Calculated properties

With DFT-r2SCAN, we obtain for Rb2LiRhF6 (space group Fm-3m) an average volume of rubidium atoms by Bader partitioning of 21.6 Å³, an average volume of lithium atoms by Bader partitioning of 3.3 Å³, an average volume of rhodium atoms by Bader partitioning of 11.6 Å³ and an average volume of fluorine atoms by Bader partitioning of 13.4 Å³.
With DFT-r2SCAN, we obtain for monoclinic YAu₁₁Ga (space group C2/m, #12) an average volume of yttrium atoms by Bader partitioning of 16.3 Å³, an average volume of gold atoms by Bader partitioning of 19.6 Å³ and an average volume of gallium atoms by Bader partitioning of 11.9 Å³.
Calculations on orthorhombic Ba₂Zn₅Si (space group Cmcm, #63) with DFT-r2SCAN yield an average volume of barium atoms by Bader partitioning of 26.3 Å³, an average volume of zinc atoms by Bader partitioning of 20.8 Å³ and an average volume of silicon atoms by Bader partitioning of 30.0 Å³.
Calculations on monoclinic MgMnF₅ (space group P2₁/c, #14) with r2SCAN+U yield an average volume of magnesium atoms by Bader partitioning of 4.7 Å³, an average volume of manganese atoms by Bader partitioning of 7.8 Å³ and an average volume of fluorine atoms by Bader partitioning of 14.5 Å³.
Calculations on triclinic CuCd₂(PO₄)₂ (space group P1̄, #2) with r2SCAN+U yield an average volume of copper atoms by Bader partitioning of 11.4 Å³, an average volume of cadmium atoms by Bader partitioning of 15.3 Å³, an average volume of phosphorus atoms by Bader partitioning of 2.8 Å³ and an average volume of oxygen atoms by Bader partitioning of 14.5 Å³.
Calculations on Cs2RbTiF6 (space group P-1) with r2SCAN+U yield an average volume of cesium atoms by Bader partitioning of 35.8 Å³, an average volume of rubidium atoms by Bader partitioning of 23.7 Å³, an average volume of titanium atoms by Bader partitioning of 8.0 Å³ and an average volume of fluorine atoms by Bader partitioning of 16.3 Å³.
Calculations on hexagonal RaCdOSe (space group P6₃mc, #186) with r2SCAN+rVV10 yield an average volume of radium atoms by Bader partitioning of 30.8 Å³, an average volume of cadmium atoms by Bader partitioning of 21.4 Å³, an average volume of oxygen atoms by Bader partitioning of 18.4 Å³ and an average volume of selenium atoms by Bader partitioning of 34.7 Å³.
Calculations on triclinic LaNp₂O₆ (space group P1̄, #2) with r2SCAN+U yield an average volume of lanthanum atoms by Bader partitioning of 17.6 Å³, an average volume of neptunium atoms by Bader partitioning of 15.2 Å³ and an average volume of oxygen atoms by Bader partitioning of 12.7 Å³.